DFT results

Y₃CuGa₂Al₃ intermetallic (#189) by r²SCAN -> plasma frequency 3.30 eV, rms band velocity at the Fermi level 4.19 ×10⁵ m/s, electrical resistivity times electron MFP 19.9 ×10⁻¹⁶ Ω m², lowest free-carrier plasma energy 2.79 eV, maximum plasma energy ħω_p 3.52 eV, resistivity–mean free path product along the best axis 17.5 ×10⁻¹⁶ Ω m²
K₄In₂Si₈O₂₁ (#14) by r²SCAN -> energy separation ΔE to the next valence band 0.00 eV
KSb(NO₃)F₃ (#61) by r²SCAN -> energy above the convex hull 115 meV/atom, E_coh per atom 3.86 eV per atom, mass density 3.33 g/cm³, ΔH_f (incl. SOC) -1.701 eV per atom; vs experiment: density 3.29 g/cm³ (orthorhombic)
CaPt₂AlSn intermetallic (#129) by r²SCAN -> plasma frequency 4.42 eV, rms band velocity at the Fermi level 5.16 ×10⁵ m/s, electrical resistivity times electron MFP 14.3 ×10⁻¹⁶ Ω m², lowest free-carrier plasma energy 3.26 eV, maximum plasma energy ħω_p 4.90 eV, resistivity–mean free path product along the best axis 11.2 ×10⁻¹⁶ Ω m²
alpha-strontium disilicide, positive charge carriers (holes) by r2SCAN + SOC (remark: The undoped crystal's own electrons and holes change the coefficient by 10 μV/K or more up to 10²⁰ per cm³ at 300 K, up to 10²⁰ at 600 K and up to 10²⁰ at 900 K, and the second set's often at heavier doping and lower temperature too. Those values hang on the overlap, and on giving electrons and holes the same relaxation time. r2SCAN can close a real gap. HSE06 gives these bands a gap of 0.05 eV) -> Seebeck coefficient S at T = 300 K and doping concentration 1e+18 cm⁻³ 45 μV/K, Seebeck coefficient S at T = 300 K and doping concentration 1e+19 cm⁻³ 50 μV/K, Seebeck coefficient S at T = 300 K and doping concentration 1e+20 cm⁻³ 76 μV/K, Seebeck coefficient S at T = 300 K and doping concentration 1e+21 cm⁻³ 28 μV/K
Y₂Mg₃Pd₂ intermetallic (#12) by r²SCAN -> NN Mg–Pd separation 2.70 Å, NN Y–Pd separation 2.93 Å
Pb₂YSbO₆ (#225) by HSE -> computed minimum direct band gap 3.61 eV, bandgap calculated with spin–orbit coupling (SOC) 3.23 eV, computed direct gap E_g,dir with spin-orbit coupling included 3.23 eV
Sr₃Zn₂Sc₂As₂O₅(001) (#139) by r²SCAN (remark: may be polar) -> surface energy per unit area 1.05 J/m²
SrCuSi (strontium copper silicide) (#194) by r²SCAN (remark: metallic, and in good metals electrons carry most of the heat) -> electronic thermal conductivity κ_e at 300 K estimated using the Wiedemann-Franz law 34 W/m·K, K/μ 2.15, longitudinal sound velocity 4.83 km/s, shear sound velocity 2.59 km/s, mean acoustic wave velocity 2.89 km/s, Debye temperature T_D 304 K, minimum lattice contribution to the thermal conductivity 0.70 W/m·K
thorium monocarbide (ThC) (#12) by r²SCAN -> bulk modulus 92 GPa; vs experiment: ThC (Fm-3m): bulk modulus 109 GPa
Mg₂MnO₃ (magnesium manganese oxide) (#164) by HSE -> max abs(m) in Mn atomic spheres 4.24 μB
CaCu₆Sb₄ (calcium copper antimonide) (#143), Vac_Cu⁰ (7-fold site), 33 atoms per supercell, pure elements as reference by PET-OMat-S (machine-learned potential) -> E_form 0.07 eV
Na₂TlInS₄ (sodium thallium indium sulfide) (#10) by r²SCAN -> main component V_zz of the EFG tensor at Tl 2.89 ×10²¹ V/m², Tl-site field-gradient asymmetry parameter 0.12, main component V_zz of the EFG tensor at In 1.12 ×10²¹ V/m², In-site field-gradient asymmetry parameter 0.01, unsigned quadrupole coupling constant (QCC) of In 20.9 MHz, frequency of the uppermost In NQR line 3.49 MHz
LaBi₂TaO₇ (lanthanum bismuth tantalum oxide) (#74) by r²SCAN -> average electron effective mass 0.75 m0
Y3Mg3PdGe2 (P-62m) by r²SCAN -> λ at the reflectance dip 520 nm, reflectance R(λ_dip) 47 %
film of rutile RuO₂(110) on cubic VN(100), lattice match 2 by r2SCAN+rVV10 -> W_sep 1.83 J/m², shortest distance across the interface 1.78 Å, work function difference (RuO₂ minus VN) 1.75 eV
Ni9GaAl2 (P4/mmm) by r2SCAN + SOC -> E_MAE -0.0002 meV per magnetic atom, magnetic polarization J (spin only) 0.24 T
RbBaFe2Br8 (P-1) by r2SCAN+U+rVV10 -> average Bader charge of Rb 0.89 e, average Bader charge of Ba 1.61 e, average Bader charge of Fe 1.31 e, average Bader charge of Br -0.64 e
RuFeCoGa intermetallic (#131) by MACE-MPA-0 (machine-learned potential) -> cell volume per atom 12.8 Å³/atom
Ca2GeSe4 (Cmmm) by SevenNet-l3i5 (machine-learned potential) -> bulk modulus 40 GPa
Mg2TaN3 (Fddd), (010) surface by r²SCAN -> surface energy per unit area 1.23 J/m²
PtSn4 on CdZnTe2(110) by r2SCAN with HSE06 band edges (remark: this method failed its lab check) -> φ_Bn 0.70 eV, φ_Bp 0.78 eV
double perovskite Ca₂InNbO₆(010), outermost layer O, subsurface O by r²SCAN -> outward shift δz of outer O atoms with respect to mid-slab -0.11 Å
CdPbCu4O6 (Pmm2) by GGA-PBEsol -> density of states within about 0.4 eV of the Fermi energy 0.314 states/eV per atom